{"compound": "AlBiO₆Te", "space_group": "P-31c", "method": "r2SCAN", "NN Al–O separation [Å]": 1.91, "NN Te–O separation [Å]": 1.93, "NN Bi–O separation [Å]": 2.39}
{"compound": "InIrO₄", "space_group": "P2/c", "method": "r2SCAN", "NN Ir–O separation [Å]": 1.92, "NN In–O separation [Å]": 2.12}